HSE run on orthorhombic NbCrMo [Imma, orthorhombic] finished: unit cell volume (Z = 4) = 183.0 Å³
r²SCAN run on tetragonal Hf2Ni7Si5 [I4/mmm, tetragonal] finished: unit cell volume (28 atoms) = 350.6 Å³
HISS run on tetragonal PtAu2Al [I4/mcm, tetragonal] finished: unit cell volume (16 atoms) = 254.5 Å³
r²SCAN run on NaLaZr2O6 [Imm2] finished: unit cell volume = 270.4 Å³, number of atoms in the cell = 20, volume per atom = 13.52 Å³
r²SCAN run on SiSSe [I212121] finished: unit cell volume = 293.1 Å³, number of atoms in the cell = 12, volume per atom = 24.42 Å³
MACE-MPA-0 (machine-learned potential) run on trigonal In2GaP3 [P3m1, trigonal] finished: unit cell volume (Z = 1) = 149.0 Å³
SevenNet-0 (machine-learned potential) run on orthorhombic MgCu2O3 [Imm2, orthorhombic] finished: unit cell volume = 141.7 Å³, number of atoms in the cell = 12, volume per atom = 11.81 Å³
rVV10 run on trigonal TaPtSe3Te [P3m1, trigonal] finished: unit cell volume = 145.6 Å³, number of formula units Z = 1
r2SCAN+rVV10 run on monoclinic ZrS2 [C2/m, monoclinic] finished: unit cell volume = 277.5 Å³, number of formula units Z = 4, volume per atom = 23.12 Å³
r²SCAN run on chalcopyrite AgInSe2 [I-42d, tetragonal] finished: unit cell volume = 449.3 Å³, number of formula units Z = 4
r2SCAN+rVV10 run on Lu2(SO4)3 [C2] finished: unit cell volume (Z = 2) = 496.4 Å³
GGA-PBEsol run on rhombohedral HgAlBSnO6 [R3, rhombohedral] finished: unit cell volume (hexagonal axes, 30 atoms) = 354.8 Å³, volume per atom = 11.83 Å³
GGA-PBEsol run on orthorhombic BaPd3O4 [Cmmm, orthorhombic] finished: unit cell volume (Z = 2) = 251.4 Å³
GGA-PBEsol run on hexagonal Sr4PdCuZn2 [P-6, hexagonal] finished: unit cell volume (24 atoms) = 763.1 Å³
GGA-PBE run on cubic Li3In [Fm-3m, cubic] finished: unit cell volume (Z = 4) = 293.1 Å³, volume per atom = 18.32 Å³
r²SCAN run on monoclinic W4TaMo3 [Pm, monoclinic] finished: unit cell volume (Z = 1) = 130.7 Å³
r²SCAN run on triclinic Cd2SnSe3S [P1, triclinic] finished: unit cell volume (Z = 1) = 197.5 Å³
r²SCAN run on monoclinic Zr8C6Bi5 [P2/m, monoclinic] finished: unit cell volume (19 atoms) = 374.5 Å³
SevenNet-0 (machine-learned potential) run on orthorhombic InAl2NP2 [Imm2, orthorhombic] finished: unit cell volume = 224.8 Å³, number of atoms in the cell = 12
r2SCAN+U+rVV10 run on monoclinic FeBr2·4H2O [P21/c, monoclinic] finished: unit cell volume = 343.5 Å³, number of atoms in the cell = 30, volume per atom = 11.45 Å³
r2SCAN+rVV10 run on triclinic C11H10CdN2O5 [P-1, triclinic] finished: unit cell volume (Z = 2) = 562.0 Å³, volume per atom = 9.690 Å³
r²SCAN run on trigonal Mg2CdZn3Te6 [P3m1, trigonal] finished: unit cell volume (Z = 1) = 376.6 Å³, volume per atom = 31.38 Å³
HSE run on hexagonal Rb2NaAs [P63/mmc, hexagonal] finished: unit cell volume = 291.1 Å³, number of formula units Z = 2, volume per atom = 36.39 Å³
r2SCAN+rVV10 run on PtAl2Br8 [C2/m] finished: unit cell volume = 688.6 Å³, number of atoms in the cell = 22